First-principles data

| Compound | Symmetry | Method | Result |
|---|---|---|---|
| Zr<sub>6</sub>TiIn | P4/mmm | r2SCAN | magnitude of e²qQ/h at the In site 79.3 MHz; highest In NQR frequency 13.2 MHz |
| SrCa<sub>2</sub>PdPt<sub>6</sub>B<sub>2</sub> | R-3m | r2SCAN | magnitude of e²qQ/h at the Ca site 0.299 MHz; highest Ca NQR frequency 0.064 MHz; electric field gradient V<sub>zz</sub> at Pd -10.6 ×10²¹ V/m²; electric field gradient asymmetry η at the palladium nucleus 0.00; magnitude of e²qQ/h at the Pd site 169 MHz; highest Pd NQR frequency 50.6 MHz |
| magnesium aluminium hydride | P-3m1 | r²SCAN+rVV10 | magnitude of e²qQ/h at the Al site 8.60 MHz; highest Al NQR frequency 2.58 MHz |
| AgWAsO6 | P-31c | r2SCAN | magnitude of e²qQ/h at the As site 5.20 MHz; highest As NQR frequency 2.60 MHz; electric field gradient V<sub>zz</sub> at O 7.30 ×10²¹ V/m²; electric field gradient asymmetry η at the oxygen nucleus 0.58; magnitude of e²qQ/h at the O site 4.52 MHz; highest O NQR frequency 1.28 MHz |